DFT results

Task: estimate the r²SCAN+rVV10 result for orthorhombic LaMnInTe3 (No. 63).
Answer: Vzz at the La nucleus 4.00 ×10²¹ V/m², ηQ(La) 0.04, absolute value of eQV_zz/h at the lanthanum nucleus 19.9 MHz, max. NQR freq. (La) 4.27 MHz, Vzz at the Mn nucleus -1.85 ×10²¹ V/m² and ηQ(Mn) 0.01